First-principles data

BaSn2Bi2 in R-3m by r2SCAN+rVV10 => CIE 1976 lightness 82, a* -3, b* value -3, chroma in the CIE L*a*b* colour space 4
orthorhombic Bi(HSeO3)(SeO3) in Cmc2_1, no. 36 by r2SCAN+rVV10 => conduction-band effective mass along a 1.2 mₑ, effective mass of electrons along the crystallographic b axis 1.6 mₑ, electron effective mass along the c axis 3.2 mₑ
tetragonal BaCuSeF in P4/nmm, no. 129, Ni(Cu) defect, defect formation energy minimized over growth conditions by r2SCAN with HSE06 band edges => defect formation energy E^f for a mid-gap Fermi level 0.63 eV
trigonal CsRbAg2Te2 in P-3m1, no. 164, fixed CsKAg2Te2 cell by hybrid DFT (HSE06) => computed lowest direct bandgap 1.415 eV
monoclinic La4Bi2SbP in P2/m, no. 10 by r2SCAN+rVV10 => rigidity modulus 34.3 GPa, tensile modulus 86.2 GPa, lateral contraction ratio ν 0.26, D_calc 6.94 g/cm3, incompressibility K 59.1 GPa, universal anisotropy index A^U 1.3
CaAg5F8 in I-4 by DFT (r2SCAN) => incompressibility 58 GPa
FeB2 in Pnma by DFT (r2SCAN) => high-frequency dielectric constant 30.4, ionic part of the relative permittivity 20.9, refractive index n 5.51, birefringence magnitude 0.652, reflectivity below the band gap 0.480, clamped-ion polarisability 4.60 Å³ per formula unit
cubic La12Si6Bi in Im-3, no. 204 by DFT (r2SCAN) => electron occupation of the 6s subshell per bismuth atom 1.7, centroid of the occupied Bi 6s PDOS (EF = 0) -10.93 eV, electron occupation of the 6p subshell per bismuth atom 3.7, centroid of the occupied Bi 6p PDOS (EF = 0) -2.55 eV
tetragonal Nb3As in P4_2/n, no. 86 by PBEsol+DMFT at 600 K with a fixed double counting => DMFT magnetic-ion character of the band-edge states (lesser of the two edge values, 0 if there is no gap or a broad band defines it) 0.00 %
tetragonal RuIn3 in P4_2/mnm, no. 136, (110) biaxial strain, ε = -1.5% by hybrid DFT (HSE06) => computed lowest direct bandgap 0.990 eV, total energy per atom referenced to zero strain 6.749 meV per atom, mean in-plane normal stress in the tension-positive convention -2.940 GPa
orthorhombic Zr3Fe4Ge4 in Immm, no. 71 by DFT (r2SCAN) => computed band-gap energy 0.00 eV
amorphous Si3N4, Mn on Si's site, mean over sites by hybrid DFT (HSE06) (remark: this method missed its lab check in oxides; a learned potential made the glass) => vertical defect level above Ev, charge state -1 to -2 3.37 eV, vertical trap depth below the conduction band edge for q = -1 → -2 0.84 eV, vertical defect level above Ev, charge state -2 to -1 1.52 eV, vertical trap depth below the conduction band edge for q = -2 → -1 2.69 eV